Computed values

1. Janus SnSSe in P3m1, #156: PBE+D3(BJ) theoretical smallest direct gap 1.239 eV
2. Yb3BiN in Pm-3m, #221: PBE volume 22.9 Å³ per atom
3. BiSb in Amm2, #38: vdW-DF-cx density 8.84 g/cm³, states at Fermi level 0.46 per eV per atom [measured: BiSb (R-3m): density = 8.392 g/cm³ (284.15 K, specific gravity of Bi-Sb alloy)]
4. Li4Mn3O8 in F222, #22: r2SCAN+U density 4.12 g/cm³
5. NaI in Fm-3m, at 1.5 GPa: PBEsol lattice constant a 6.241 Å, density 4.096 g/cm³, mean distance to the nearest neighbour 3.120 Å, shortest distance from Na to its first shell of neighbours 3.120 Å, longest distance from Na to its first shell of neighbours 3.120 Å, change in volume -6.952 % [measured: NaI (Fm-3m): density = 3.67 g/cm³ (undoped); NaI (rock-salt (B1), Fm-3m) at ambient pressure: a = 6.46 Å (298 K)]
6. La2BN4 in C2/m, #12: r2SCAN net moment 0.00 μB per atom
7. PrRh2Hg2Tl5 in Amm2, #38: r2SCAN+rVV10 energy of formation -0.13 eV per atom
8. Ti2Tl2C in P-3m1: r2SCAN energy of formation -0.40 eV per atom